When LaMn2SiN [Cmcm] (at 300 K) is calculated with r2SCAN, the cubic-to-harmonic force ratio in percent at classical thermal displacements is 16, the 4ph percentage of the scattering rate of heat-carrying modes is 3 and the coherences' conductivity κ<sub>C</sub> as a percentage of total lattice thermal conductivity is 1.

We ran r2SCAN+SOC on electrons in O<sub>7</sub>Pd<sub>2</sub>Sc<sub>2</sub> [Fd-3m] and found that its Seebeck coefficient at 600 K and a carrier concentration of 1e+18 cm⁻³ is -648 μV K⁻¹, its Seebeck coefficient at 600 K and a carrier concentration of 1e+19 cm⁻³ is -450 μV K⁻¹, its Seebeck coefficient at 600 K and a carrier concentration of 1e+20 cm⁻³ is -256 μV K⁻¹ and its Seebeck coefficient at 600 K and a carrier concentration of 1e+21 cm⁻³ is -92 μV K⁻¹.

We ran r2SCAN+SOC on ordered Cs<sub>0.5</sub>Rb<sub>0.5</sub>NH<sub>2</sub> [Pm] and found that its valence-band spin splitting is 0.00 meV, its valence-band spin-splitting coefficient α is 0.06 eV Å and its spin splitting of the conduction band is 0.00 meV.

We ran r2SCAN on Sr2B2O5 [P-1] and found that its enthalpy of formation is -3.0 eV atom⁻¹.

We ran r2SCAN+rVV10 on ZnC4N2H4I2 [P21/m] and found that its 1s orbital population per H atom (occupied states) is 0.6, its H 1s-band center vs. VBM (occupied states) is -6.51 eV, its 5p orbital population per I atom (occupied states) is 5.6 and its I 5p-band center vs. VBM (occupied states) is -0.85 eV.

As measured, PPdS (Pbcn) has an optical gap of 1.38 eV (single crystal, 298 K, optical transmission). When PPdS [Pbcn] is calculated with HSE06, the computed E<sub>g</sub> is 1.8 eV.

We ran r2SCAN+SOC on electrons in AsCdNa [Pnma] (remark: The undoped crystal's own electrons and holes change the coefficient by 10 μV/K or more up to 10¹⁸ per cm³ at 600 K and up to 10¹⁹ at 900 K, and the second set's often at heavier doping and lower temperature too. Those values hang on the gap, and on giving electrons and holes the same relaxation time. r2SCAN can close a real gap. HSE06 gives these bands a gap of 0.14 eV) and found that its Seebeck coefficient at 900 K and a carrier concentration of 1e+18 cm⁻³ is -87 μV K⁻¹ and its Seebeck coefficient at 900 K and a carrier concentration of 1e+19 cm⁻³ is -102 μV K⁻¹.

When S<sub>3</sub>Zr<sub>2</sub> [P-31c] is calculated with r2SCAN, the avg. Bader charge (Zr) is 1.91 e and the avg. Bader charge (S) is -1.27 e.

We ran r2SCAN on AcBe<sub>2</sub>H<sub>8</sub>Na [P-3] and found that its EFG tensor eigenvalue V<sub>zz</sub> for Be is 0.45 ×10²¹ V/m², its (V<sub>xx</sub> − V<sub>yy</sub>)/V<sub>zz</sub> at the Be site is 0.00, its magnitude of the Be quadrupole coupling constant is 0.579 MHz and its highest pure quadrupole resonance frequency of beryllium is 0.290 MHz.

We ran r2SCAN on Ir<sub>3</sub>Rh<sub>3</sub>Ti<sub>2</sub> [Pmmm] and found that its g(E<sub>F</sub>) is 0.71 per eV per atom.

We ran PBEsol on ordered In<sub>0.25</sub>Ga<sub>0.25</sub>Al<sub>0.5</sub>Sb<sub>0.5</sub>As<sub>0.5</sub> [P2] (1 + 1 superlattice) and found that its near-Fermi-level density of states (DOS, window half-width ≈ 0.4 eV) is 0.362 states/eV per atom.

We ran r2SCAN+SOC on AgIn<sub>5</sub>S<sub>8</sub> [C2] and found that its valence-band spin splitting is 0.00 meV, its valence-band spin-splitting coefficient α is 0.07 eV Å and its spin splitting of the conduction band is 0.00 meV.